Compound; Space group; Case; observed; Theory; Remark; Result
GaSbS3; Pnma; holes in the valence band; -; r²SCAN + SOC; -; "S (900 K, doping 1e+18 cm⁻³) 777 uV/K; S (900 K, doping 1e+19 cm⁻³) 579 uV/K; S (900 K, doping 1e+20 cm⁻³) 381 uV/K; S (900 K, doping 1e+21 cm⁻³) 184 uV/K"
CsRb3Cl4; Pm-3m; -; -; r²SCAN+rVV10; -; calculated smallest direct band-gap energy E_g,dir 5.27 eV
intermetallic Co2Ni5Pt; Immm; -; -; r²SCAN; -; magnetic moment per atom 1.0 μ_B/atom
aluminum (Al); -; vacancy-mediated palladium diffusion on the aluminum sublattice; Al (phase not stated): activation energy of diffusion = 20.2 kcal/mol (polycrystal, for Pd, 673 to 903 K, radiotracer); r²SCAN; -; "three-dimensional migration energy 1.01 eV; maximum saddle-point energy of jumps in which the solute moves 1.01 eV; activation energy of the diffusion coefficient 1.72 eV; monovacancy formation energy 0.79 eV; solute-vacancy binding energy (positive when binding is favorable) 0.08 eV"
TiNbPtAl; Pmmm; -; -; r²SCAN; -; volume 16 Å³/atom
intermetallic ScRhSn2; Cmcm; -; -; r²SCAN; -; "interband imaginary permittivity ε″ at 3 eV 17; interband imaginary permittivity ε″ at 5 eV 11"
Nb2SnS2Se4; P3m1; -; -; rVV10; -; volume 23 Å³/atom
TaMoO5; P4/nmm; -; -; mBEEF; -; formation energy from the elements -2.5 eV/atom
intermetallic SrCaAu2Ga2; P-3m1; -2% uniaxial strain along [0001]; -; r²SCAN; doubtful: the k-mesh, or the interpolation on it, may be too coarse; D(E) averaged from about 0.2 eV below to about 0.2 eV above E_F 0.522 states/eV per atom
RbNiNpS3 (rubidium nickel neptunium sulfide); P2_1/m; -; -; r²SCAN+rVV10; -; "occupied Np 5f band center relative to the Fermi level -1.05 eV; number of 3p electrons per sulfur atom in filled states 4.7; occupied S 3p band center relative to the Fermi level -3.42 eV"
SrPd2InSn; P21/m; -; -; r²SCAN; -; "intensity reflection coefficient at 450 nm 46 %; intensity reflection coefficient at 550 nm 67 %; intensity reflection coefficient at 633 nm 69 %; intensity reflection coefficient at 650 nm 70 %"
Ba2P7I; P21/m; at 300 K; -; r²SCAN+rVV10; -; "κ_ph 1.4 W/mK; isotopically pure κ_ph 1.4 W/mK; κ_L at 100 nm grain size 1.1 W/mK; lattice thermal diffusivity α_L 1.0 mm²/s; isochoric heat capacity Cv 1.38 MJ/(m³ K); heat-capacity-weighted anharmonic linewidth (% of frequency) 1.5"
LaTiVO6 (lanthanum titanium vanadium oxide); P3; -; -; HSE06; -; calculated band gap 4.1 eV
intermetallic YInSn2; P4/mmm; -; -; r²SCAN; -; "Fermi-level DOS projected onto Y 4d orbitals (per eV per Y atom) 0.45; Fermi-level DOS projected onto In 5s orbitals (per eV per In atom) 0.14; Fermi-level DOS projected onto In 5p orbitals (per eV per In atom) 0.22; Fermi-level DOS projected onto Sn 5s orbitals (per eV per Sn atom) 0.064; Fermi-level DOS projected onto Sn 5p orbitals (per eV per Sn atom) 0.34"
Ac3PdO6 (actinium palladium oxide); P-1; -; -; r²SCAN; -; volume 17 Å³/atom
Ti5NbSb2 (titanium niobium antimonide); P-4m2; (001) slab, Ti termination above Sb and, on the other side, Sb termination above 2 Ti; -; r²SCAN; -; "mean specific surface energy 1.66 J/m2; directionally averaged mean tensile surface stress f 1.8 N/m"
FrBiN2 (francium bismuth nitride); Fd-3m; -; -; HSE06; -; formation energy from the elements 1.1 eV/atom
K7TaAs4 (potassium tantalum arsenide); Pmn2_1; -; -; r²SCAN+rVV10; -; E(VB) − E(VB−1) 0.00 eV
Be2Zn3Se3TeS; Cm; -; -; PET-OMat-S (machine-learned potential); without LO-TO splitting; maximum zone-center phonon frequency (no LO-TO splitting) 516 1/cm
NdZnPO; R-3m; at 300 K; -; r²SCAN; -; "frequency at which the normalised accumulated lattice thermal conductivity reaches 50% 52 1/cm; frequency at which the normalised accumulated lattice thermal conductivity reaches 90% 117 1/cm"
Pt2CuAl; P4/mmm; -; -; r²SCAN; -; "transition temperature T_c calculated with μ* set to 0.10 0.00 K; transition temperature T_c calculated with μ* set to 0.16 0.00 K"
NaVO2F2; P2_1; at 300 K; -; r²SCAN; -; "median mean free path (MFP) of heat-conducting phonons 3.1 nm; median group speed of heat-conducting phonon modes 2.7 km s⁻¹; median τ of heat-carrying phonons 1.2 ps"
KAgO2 (potassium silver oxide); C2/m; -; -; vdW-DF2; -; lowest q = 0 optical phonon frequency ν_opt (minus sign if imaginary) 100.6 1/cm
C13H8Br2ClNO; P-1; -; -; r²SCAN+rVV10; -; "energy above the convex hull 295 meV per atom; energy of cohesion 5.08 eV/atom; theoretical density 2.10 g/cc"